Simulation summary

Al11O15N [P1] | r²SCAN | N a-axis RMS displacement at 298 K: 0.057 Å | rms vibrational amplitude of N in the b direction at 298 K: 0.054 Å | rms displacement of N along c at 298 K: 0.058 Å
CsNa₃P₄O₁₂·4H₂O [Imm2] | r²SCAN | H a-axis RMS displacement at 298 K: 0.185 Å | rms vibrational amplitude of H in the b direction at 298 K: 0.221 Å | rms displacement of H along c at 298 K: 0.193 Å | P a-axis RMS displacement at 298 K: 0.090 Å | rms vibrational amplitude of P in the b direction at 298 K: 0.102 Å | rms displacement of P along c at 298 K: 0.119 Å
Ba2HI2F [P-4m2] | r²SCAN+rVV10 | rms displacement of F along c at 298 K: 0.125 Å | rms thermal displacement of F atoms normal to the c axis at 298 K: 0.122 Å
Ba2InO3F [P4/nmm] | r²SCAN | rms displacement of F along c at 298 K: 0.117 Å | rms thermal displacement of F atoms normal to the c axis at 298 K: 0.181 Å
RuSnCrO₆ [P4₂nm] | r²SCAN+U | rms displacement of Cr along c at 298 K: 0.050 Å | rms thermal displacement of Cr atoms normal to the c axis at 298 K: 0.056 Å | rms displacement of Sn along c at 298 K: 0.048 Å | rms thermal displacement of Sn atoms normal to the c axis at 298 K: 0.057 Å | rms displacement of Ru along c at 298 K: 0.045 Å | rms thermal displacement of Ru atoms normal to the c axis at 298 K: 0.051 Å
ZnCaSrSb₂ [Cmc2₁] | r²SCAN+rVV10 | Sr a-axis RMS displacement at 298 K: 0.105 Å | rms vibrational amplitude of Sr in the b direction at 298 K: 0.100 Å | rms displacement of Sr along c at 298 K: 0.155 Å | Ca a-axis RMS displacement at 298 K: 0.098 Å | rms vibrational amplitude of Ca in the b direction at 298 K: 0.117 Å | rms displacement of Ca along c at 298 K: 0.095 Å
Cr₃GaZn₂Te₈ [R-3m] | r²SCAN+rVV10 | rms displacement of Te along c at 298 K: 0.093 Å | rms thermal displacement of Te atoms normal to the c axis at 298 K: 0.092 Å
K₂NaN₃H₆ [P4₂/m] | r²SCAN | rms displacement of H along c at 298 K: 0.250 Å | rms thermal displacement of H atoms normal to the c axis at 298 K: 0.249 Å
WTaCaO₆ [P4₂nm] | r²SCAN+U | rms displacement of Ca along c at 298 K: 0.070 Å | rms thermal displacement of Ca atoms normal to the c axis at 298 K: 0.086 Å | rms displacement of Ta along c at 298 K: 0.059 Å | rms thermal displacement of Ta atoms normal to the c axis at 298 K: 0.060 Å | rms displacement of W along c at 298 K: 0.054 Å | rms thermal displacement of W atoms normal to the c axis at 298 K: 0.057 Å
AlFeMgO₄ [P4₁22] | r²SCAN+U | rms displacement of Mg along c at 298 K: 0.068 Å | rms thermal displacement of Mg atoms normal to the c axis at 298 K: 0.067 Å | rms displacement of Fe along c at 298 K: 0.063 Å | rms thermal displacement of Fe atoms normal to the c axis at 298 K: 0.062 Å | rms displacement of Al along c at 298 K: 0.060 Å | rms thermal displacement of Al atoms normal to the c axis at 298 K: 0.060 Å
ScBaSe₂F [P4/mmm] | r²SCAN | rms displacement of Ba along c at 298 K: 0.094 Å | rms thermal displacement of Ba atoms normal to the c axis at 298 K: 0.123 Å | rms displacement of Sc along c at 298 K: 0.073 Å | rms thermal displacement of Sc atoms normal to the c axis at 298 K: 0.085 Å | rms displacement of Se along c at 298 K: 0.115 Å | rms thermal displacement of Se atoms normal to the c axis at 298 K: 0.087 Å
ordered Hg₀.₂₅Zn₀.₇₅Se [Pmn2₁] | r²SCAN+rVV10 | Hg a-axis RMS displacement at 298 K: 0.151 Å | rms vibrational amplitude of Hg in the b direction at 298 K: 0.156 Å | rms displacement of Hg along c at 298 K: 0.149 Å | Zn a-axis RMS displacement at 298 K: 0.122 Å | rms vibrational amplitude of Zn in the b direction at 298 K: 0.122 Å | rms displacement of Zn along c at 298 K: 0.121 Å